Calculated properties

When molybdenum palladium selenide (MoPd3Se8) (R-3, rhombohedral) is calculated with SevenNet-l3i5 (machine-learned potential), the volume of the conventional unit cell (hexagonal axes) is 732.5 Å³, the number of formula units Z is 3 and the volume per atom is 20.35 Å³.
When L12 FePd3 (Pm-3m) is calculated with PBE, the volume of the conventional unit cell is 58.78 Å³ and the number of formula units Z is 1.
We ran r2SCAN on SrIr2 (Fd-3m) and found that its volume of the conventional unit cell (Z = 8) is 456.5 Å³.
When the Nb-Au compound NbAu5 (P2/m, monoclinic) is calculated with PET-OMat-S (machine-learned potential), the volume of the conventional unit cell (6 atoms) is 108.2 Å³.
We ran r2SCAN on Sc3SbN (Pm-3m, cubic) and found that its volume of the conventional unit cell is 87.45 Å³, its number of formula units Z is 1 and its volume per atom is 17.49 Å³.
When Zr3B4H3 (R-3m, rhombohedral) is calculated with PBE, the volume of the conventional unit cell (hexagonal axes, 30 atoms) is 267.3 Å³ and the volume per atom is 8.910 Å³.
We ran MACE-MPA-0+D3(BJ) (machine-learned potential) on MgSiPSb (Cc) and found that its volume of the conventional unit cell is 389.7 Å³, its number of formula units Z is 4 and its volume per atom is 24.36 Å³.
When lanthanum iron iridium germanide (La2FeIr4Ge3) (P-4m2, tetragonal) is calculated with PET-OMat-S (machine-learned potential) (remark: not the ground state), the volume of the conventional unit cell is 187.2 Å³, the number of atoms in the cell is 10 and the volume per atom is 18.72 Å³.
We ran PBEsol on potassium sodium bismuth antimonide (K3Na3BiSb) (Cm, monoclinic) and found that its volume of the conventional unit cell is 1145 Å³ and its number of formula units Z is 4.
When Rh3Ag (P4/mmm) is calculated with r2SCAN, the volume of the conventional unit cell (Z = 1) is 58.34 Å³.
We ran PBEsol on molybdenum nitride (MoN) (P63/mmc, hexagonal) and found that its volume of the conventional unit cell is 78.31 Å³ and its number of atoms in the cell is 8.
We ran r2SCAN+rVV10 on rubidium potassium tin bromide (RbKSn2Br6) (R3, rhombohedral) and found that its volume of the conventional unit cell (hexagonal axes) is 1096 Å³ and its number of formula units Z is 3.
We ran LDA+U on calcium manganese oxide (CaMn2O8) (P-3m1, trigonal) and found that its volume of the conventional unit cell is 142.9 Å³ and its number of formula units Z is 1.
We ran PET-OMAD-S (machine-learned potential) on SrGeSb (R3, rhombohedral) and found that its volume of the conventional unit cell (hexagonal axes) is 1086 Å³, its number of formula units Z is 12 and its volume per atom is 30.17 Å³.
When MgCuO3 (R-3) is calculated with PBE, the volume of the conventional unit cell (hexagonal axes, Z = 6) is 303.5 Å³.
We ran r2SCAN on calcium bismuth oxide (Ca7Bi3O2) (I4/mmm, tetragonal) and found that its volume of the conventional unit cell is 604.6 Å³ and its number of atoms in the cell is 24.